At the r2SCAN level, MgPtAgIn (F-43m, #216) shows an unscreened free-electron (Drude) plasma energy of 7.90 eV, a lowest plasmon energy of 11.51 eV, a −Re(ε)/Im(ε) at a wavelength of 633 nm of 1.6, a solar-weighted absorptance of an optically thick sample of 26 %, a light transmittance τv of a 10 nm layer of 51 % and a mean imaginary part of the interband dielectric function from 800 to 2500 nm of 19. At the r2SCAN level, Y8RhGa2 (C2/m, #12) shows an unscreened free-electron (Drude) plasma energy of 1.79 eV, a smallest eigenvalue of the unscreened plasma frequency tensor of 1.65 eV, a lowest plasmon energy of 12.51 eV, a −Re(ε)/Im(ε) at a wavelength of 633 nm of 0.09, a solar-weighted absorptance of an optically thick sample of 45 % and a light transmittance τv of a 10 nm layer of 29 %. According to r2SCAN, PdPt2Al2 (P4/mbm, #127) has an unscreened free-electron (Drude) plasma energy of 5.07 eV, a smallest eigenvalue of the unscreened plasma frequency tensor of 4.53 eV, a lowest plasmon energy of 16.11 eV, a −Re(ε)/Im(ε) at a wavelength of 633 nm of 0.14, a solar-weighted absorptance of an optically thick sample of 38 % and a light transmittance τv of a 10 nm layer of 29 %. According to r2SCAN, Ba2Au3Si (Pmm2) has an unscreened free-electron (Drude) plasma energy of 3.15 eV, a smallest eigenvalue of the unscreened plasma frequency tensor of 2.30 eV, a lowest plasmon energy of 7.86 eV, a −Re(ε)/Im(ε) at a wavelength of 633 nm of 0.25, a solar-weighted absorptance of an optically thick sample of 51 % and a light transmittance τv of a 10 nm layer of 39 %.